First-principles data

Within HSE06+D3, PtSnGe2As4 in I-42m is found to have a unit cell volume (Z = 2) of 375.4 Å³ and a volume per atom of 23.46 Å³.
UKS3 in Cmcm was studied in DFT-r2SCAN, where its unit cell volume equals 537.0 Å³, its number of formula units Z equals 4 and its volume per atom equals 26.85 Å³.
Within rev-vdW-DF2, α-Sn is found to have a unit cell volume of 288.9 Å³ and a number of atoms in the cell of 8.
Bi2Ge3S6 in R3m was studied in r²SCAN+rVV10, where its unit cell volume (hexagonal axes) equals 757.4 Å³, its number of formula units Z equals 3 and its volume per atom equals 22.95 Å³.
Within DFT-PBE, CoMnSc2 in I4/mmm is found to have a conventional cell volume of 131.1 Å³ and a number of formula units Z of 2.
RuMgRbCl6 in P312 was studied in r²SCAN+rVV10, where its volume of the conventional unit cell (Z = 1) equals 249.3 Å³.
TaCuS3 in P-1 was studied in DFT-r2SCAN, where its volume of the unit cell (10 atoms) equals 192.5 Å³ and its volume per atom equals 19.25 Å³.
Within DFT-PBE, Zr5Mg2O12 in P-1 is found to have a unit-cell volume (19 atoms) of 227.2 Å³.
Within r²SCAN+rVV10, RhCoSe3 in R-3 is found to have a volume of the unit cell (hexagonal axes, Z = 6) of 527.1 Å³.
Within DFT-r2SCAN, Cu2LaP2 in P-3m1 is found to have a unit cell volume of 92.10 Å³, a number of atoms in the cell of 5 and a volume per atom of 18.42 Å³.
Within DFT-r2SCAN, Al2Zr5SiN in I4/mcm is found to have a volume of the unit cell of 679.3 Å³ and a number of formula units Z of 4.
Within MACE-MPA-0 (machine-learned potential), HfGeSi2O8 in Pmmm is found to have a volume of the conventional unit cell of 115.8 Å³ and a number of atoms in the cell of 12.
MoMn2N3 in P63/mmc was studied in DFT-r2SCAN, where its unit cell volume (12 atoms) equals 116.9 Å³ and its volume per atom equals 9.740 Å³.
ScLa3S6 in Pnnm was studied in DFT-HSE06, where its unit cell volume (40 atoms) equals 938.8 Å³ and its volume per atom equals 23.47 Å³.
Zr15WO9N16 in R3 was studied in DFT-r2SCAN, where its volume of the unit cell (hexagonal axes, Z = 3) equals 1561 Å³ and its volume per atom equals 12.69 Å³.
Within BEEF-vdW, KHSe in P21/m (remark: doubtful: it relaxed to a cell whose proportions differ from the given one's by over 8%) is found to have a volume of the unit cell (Z = 2) of 167.1 Å³ and a volume per atom of 27.86 Å³.
Within DFT-r2SCAN, CdCN2 in R-3m is found to have a unit cell volume (hexagonal axes, Z = 3) of 158.3 Å³ and a volume per atom of 13.19 Å³.
BiAuCs2 in Cmcm was studied in PET-OMat-S (machine-learned potential), where its cell volume V (16 atoms) equals 743.4 Å³.
Within DFT-PBEsol, Ti2NaCP in P4mm is found to have a cell volume V of 93.56 Å³ and a number of formula units Z of 1.
Within r²SCAN+D3(BJ), ReTiNb2 in P2/m is found to have a conventional cell volume (4 atoms) of 65.30 Å³.
Within DFT-r2SCAN, SnGeSe2 in R-3m is found to have a conventional cell volume (hexagonal axes, 24 atoms) of 591.1 Å³.
Within DFT-r2SCAN, ZrKO3 in C2/m is found to have a volume of the unit cell (Z = 4) of 289.7 Å³.
Fe3LaSi2 in P6/mmm was studied in PET-OMat-S (machine-learned potential) (remark: not the ground state), where its unit cell volume equals 88.85 Å³ and its number of formula units Z equals 1.
Within DFT (LDA), Ti2PS2 in C2/m is found to have a unit-cell volume of 163.7 Å³ and a number of atoms in the cell of 10.